Calculated properties

Q: What does r2SCAN with HSE06 band edges give for fluorine incorporated on the oxygen sublattice (F(O)) in BiSb3O9 (space group P21/m) (2e site (0.11, 0.25, 0.99), in equilibrium with the decomposition products of the host) (remark: further charges may be stable)?
A: The midgap formation energy is -0.53 eV.

Q: What does r2SCAN give for Li2CuPdO4 (space group P2/m)?
A: The magnetization M is 0.00 Bohr magnetons per atom.

Q: What does PET-OMAD-S (machine-learned potential) give for Tl5Br3I2 (space group C2/m)?
A: The arithmetic mean of the Voigt and Reuss shear moduli is 5.30 GPa, the Hill-averaged Young's modulus is 14.35 GPa, the Poisson's ratio (Voigt–Reuss–Hill average) is 0.353, the speed of sound (longitudinal, polycrystalline) is 1.866 km s⁻¹, the S-wave velocity of the polycrystalline material is 0.889 km s⁻¹ and the θD^el is 88.96 K.

Task: estimate the r2SCAN+U result for a (010) slab of NiC2O4 (nickel oxalate) (space group P21/c) (terminated by 2 O, with C beneath).
Answer: surface energy per unit area 0.38 J/m2

Task: estimate the r2SCAN result for PaTcH5 (space group Immm).
Answer: average Bader charge of Pa 2.08 e, average Bader charge of Tc 0.20 e and average Bader charge of H -0.46 e

Q: What does r2SCAN give for Ba5Zr2N6 (space group P-1)?
A: The first-neighbor distance r(Zr–N) is 2.02 Å and the first-neighbor distance r(Ba–N) is 2.59 Å.

Q: What does PBEsol give for Rb2TlPO4 (space group I-42m) (remark: without LO-TO splitting)?
A: The maximum zone-center phonon frequency (no LO-TO splitting) is 951 cm⁻¹.

Task: estimate the HSE06 result for F on O's site in Tm3B5O12 (space group Pmna) (site 4h at 0 0.24 0.93) (remark: 4f levels left out).
Answer: (1+/1-) CTL above the VBM 5.88 eV and (1+/1-) CTL below the CBM 1.29 eV